Simulation summary

NiPt5Al2 (I4/mmm) by HSE06 (remark: doubtful: the cell and its end members may not have kept one structure) -> enthalpy of mixing ΔH_mix from the Pm-3m end members Ni₃Al and Pt₃Al -78.34 meV per atom